PBEsol gives Nb2CrFe (Fm-3m) a lowest zone-centre optic mode frequency (negative when imaginary) of 226.4 1/cm.
PET-OMAD-S (machine-learned potential) predicts that MgNbGa2 (P4/mmm) has a lowest zone-centre optic mode frequency (negative when imaginary) of 143.5 1/cm.
PET-MAD-S 1.6 (machine-learned potential) gives Li2ZnF4 (I4/mmm) a lowest zone-centre optic mode frequency (negative when imaginary) of -239.3 1/cm.
HSE06 predicts that YSc2Al6 (P6/mmm) has a lowest zone-centre optic mode frequency (negative when imaginary) of 146.2 1/cm.
PBEsol predicts that CaYCu4 (F-43m) has a lowest zone-centre optic mode frequency (negative when imaginary) of 100.9 1/cm.
HSE06 gives LaCu3Al2 (P6/mmm) a lowest zone-centre optic mode frequency (negative when imaginary) of 44.04 1/cm.
r²SCAN+D3(BJ) gives Sc2In2AlN5 (R3m) a lowest zone-centre optic mode frequency (negative when imaginary) of 88.17 1/cm, a mean clamped-ion dielectric constant of 7.583, a polarization-averaged long-wavelength refractive index of 2.754 and a linear birefringence (e-ray index minus o-ray index) of -0.029.
PBEsol predicts that Ag8Al3 (C2/m) has a lowest zone-centre optic mode frequency (negative when imaginary) of 49.57 1/cm.
PBEsol gives Ir3Zn (I4/mmm) a lowest zone-centre optic mode frequency (negative when imaginary) of 138.8 1/cm, an ab-plane electron-phonon resistivity at 300 K of 7.754 micro-ohm cm, a ρph(300 K) along c of 13.71 micro-ohm cm, a total EPC strength λ of 0.214 and an electronic MFP λe (T = 300 K) of 11.94 nm.
r2SCAN predicts that Sc4Y3N7 (Immm) has a lowest zone-centre optic mode frequency (negative when imaginary) of 107.9 1/cm, an average lattice thermal conductivity at 300 K of 8.911 W m-1 K-1 and a directionally averaged lattice thermal conductivity at 300 K without isotope scattering of 8.912 W m-1 K-1.
r2SCAN gives Ca2AlSbO6 (C2/m) a lowest zone-centre optic mode frequency (negative when imaginary) of 72.49 1/cm.
optPBE-vdW predicts that B2 rhodium aluminide (Pm-3m) (+2% (111) biaxial strain) has a lowest zone-centre optic mode frequency (negative when imaginary) of 235.0 1/cm.
HSE06 gives YP5 (P21/m) (+0.8% uniaxial strain along [010]) a lowest zone-centre optic mode frequency (negative when imaginary) of 106.0 1/cm.
PBEsol predicts that Ta2WCN2 (Cm) has a lowest zone-centre optic mode frequency (negative when imaginary) of 175.1 1/cm.
HSE06 gives Cr2AlB (P63/mmc) (-1.6% uniaxial strain along [11-20]) a lowest zone-centre optic mode frequency (negative when imaginary) of 138.9 1/cm.
PET-OMat-S (machine-learned potential) gives HfIr2Cu (I4/mmm) a lowest zone-centre optic mode frequency (negative when imaginary) of 103.7 1/cm.
MACE-MPA-0 (machine-learned potential) predicts that BaMgAuAg (R3m) has a lowest zone-centre optic mode frequency (negative when imaginary) of 58.10 1/cm.
HSE06+D3(BJ) gives Ca2CuZn (R3m) a lowest zone-centre optic mode frequency (negative when imaginary) of 107.1 1/cm.
r2SCAN predicts that NbPd4 (I4/m) (-1.5% (001) biaxial strain) has a lowest zone-centre optic mode frequency (negative when imaginary) of 134.3 1/cm.
PBEsol gives GeSiO4 (Cmmm) a lowest zone-centre optic mode frequency (negative when imaginary) of 174.7 1/cm, an average lattice thermal conductivity at 300 K of 50.21 W m-1 K-1 and a directionally averaged lattice thermal conductivity at 300 K without isotope scattering of 52.62 W m-1 K-1.
PET-OMat-S (machine-learned potential) predicts that ZnLaScCd (I-4m2) (on the lattice of MgLaScCd) has a lowest zone-centre optic mode frequency (negative when imaginary) of 66.95 1/cm.
LDA gives Pb3SnSe3Te (R3m) a lowest zone-centre optic mode frequency (negative when imaginary) of 32.62 1/cm.
LDA gives Fe3Al (Fm-3m) (+2% biaxial strain in the (001) plane) (remark: doubtful: the run may have ended in a false, metastable or unconverged electronic or spin state) a lowest zone-centre optic mode frequency (negative when imaginary) of 225.2 1/cm.
PBEsol gives Zn6S2Se3Te (P3m1) a lowest zone-centre optic mode frequency (negative when imaginary) of 30.07 1/cm, an average lattice thermal conductivity at 300 K of 9.756 W m-1 K-1, a κph(300 K) perpendicular to the c axis of 10.84 W m-1 K-1 and a directionally averaged lattice thermal conductivity at 300 K without isotope scattering of 10.13 W m-1 K-1.